Calculated properties

| Formula | Space group | Method | Result |
|---|---|---|---|
| Co-Pd-Au compound CoPd6Au | P4/mmm | r2SCAN meta-GGA | unit-cell volume 119.4 Å³; number of formula units Z 1 |
| TaFe | Pm-3m | PET-OMat-S (machine-learned potential) | unit-cell volume (Z = 1) 28.74 Å³ |
| lithium tetracyanoborate (LiBC4N4) | P-43m | r2SCAN meta-GGA | unit-cell volume 165.5 Å³; number of atoms in the cell 10; volume per atom 16.55 Å³ |
| Ba2LaRu6Sb6 | Fmmm | r2SCAN meta-GGA | unit-cell volume (Z = 4) 1401 Å³ |